Pb2InI5 [I4/mcm] was studied in r2SCAN+rVV10, where its formation energy per atom equals -0.66 eV/atom.

Within r2SCAN, RaZrO3 [Pm-3m] is found to have a formation energy per atom of -3.52 eV/atom.

zirconium rhodium antimonide (ZrRhSb) [F-43m] was studied in r2SCAN+rVV10, where its formation energy per atom equals -1.13 eV/atom.

Within r2SCAN+rVV10, LiSrN [P63/mmc] is found to have a formation energy per atom of -0.57 eV/atom.

TiCuAl intermetallic [I4mm] was studied in PBEsol, where its formation energy per atom equals -0.30 eV/atom.

L10 MgIn was studied in PBE, where its formation energy per atom equals -0.10 eV/atom.

Sc3P2 [Pnma] was studied in r2SCAN, where its formation energy per atom equals -1.43 eV/atom.

rubidium potassium cobalt fluoride (Rb2KCoF6) [Fm-3m] was studied in r2SCAN, where its formation energy per atom equals -2.77 eV/atom.

Ba2Fe2O5 (dibarium ferrite) [Pmma] was studied in r2SCAN, where its formation energy per atom equals -2.32 eV/atom.

Within r2SCAN+rVV10, rubidium silver tin antimonide (Rb3Ag3Sn14Sb6) [Pm-3] is found to have a formation energy per atom of -0.10 eV/atom.

LiLuPd2 intermetallic [Fm-3m] was studied in PBEsol, where its formation energy per atom equals -0.68 eV/atom.

Cs2WO4 (cesium tungstate) [C2/m] was studied in r2SCAN, where its formation energy per atom equals -2.38 eV/atom.

Mn(HPO3)(HPO4) [P1] was studied in r2SCAN+U, where its formation energy per atom equals -1.87 eV/atom.

radium platinum fluoride (RaPtF6) [R-3] was studied in r2SCAN+rVV10, where its formation energy per atom equals -2.69 eV/atom.

VNb2CN2 [I4/mmm] was studied in r2SCAN+D3(BJ)+SOC, where its formation energy per atom equals -1.01 eV/atom.

Within r2SCAN, NbFe2Co4Al intermetallic [P4/mmm] is found to have a formation energy per atom of -0.22 eV/atom.

lithium cobalt chromium oxide (LiCo2CrO4) [P1] was studied in r2SCAN+U, where its formation energy per atom equals -1.79 eV/atom.

Within PBE, MoWGe2Si2 [I4_1md] (remark: doubtful: it includes the strain energy of another functional's geometry) is found to have a formation energy per atom of -0.12 eV/atom.

Within r2SCAN+rVV10, BaHg(CO3)2 [R-3] is found to have a formation energy per atom of -1.74 eV/atom.

InTaOCl4 [C2] was studied in r2SCAN+rVV10, where its formation energy per atom equals -1.79 eV/atom.

Within r2SCAN+rVV10, LiRuAs [P4/nmm] is found to have a formation energy per atom of -0.56 eV/atom.

Cd2Ta(BO3)3 [C2/c] was studied in r2SCAN+rVV10, where its formation energy per atom equals -2.42 eV/atom.

sodium lithium nickel oxide (Na2LiNi3O8) [R-3m] was studied in r2SCAN+U, where its formation energy per atom equals -1.13 eV/atom.

Within SevenNet-0 (machine-learned potential), Hf2Zr4CP5 [P3m1] is found to have a formation energy per atom of -1.28 eV/atom.

Ca4In2N [Cmmm] was studied in r2SCAN+rVV10, where its formation energy per atom equals -0.82 eV/atom.

Within r2SCAN, Ti5Sn4 intermetallic [P6_3/mcm] is found to have a formation energy per atom of -0.38 eV/atom.

LiIrSn2 intermetallic [Fm-3m] was studied in PBEsol, where its formation energy per atom equals -0.30 eV/atom.

Within LDA, indium gallium aluminum phosphide (InGaAl2P4) [I-42m] is found to have a formation energy per atom of -0.48 eV/atom.

Within r2SCAN+rVV10, Ca2NbN2 [R3m] is found to have a formation energy per atom of -1.12 eV/atom.

Within AM05, CuPt-ordered GaAlAs2 [R3m] (remark: doubtful: it includes the strain energy of another functional's geometry) is found to have a formation energy per atom of -0.36 eV/atom.

Cs2ICl [R-3m] was studied in r2SCAN+rVV10, where its formation energy per atom equals -2.04 eV/atom.

Within r2SCAN+rVV10, CdSb6S8I4 [P-1] is found to have a formation energy per atom of -0.41 eV/atom.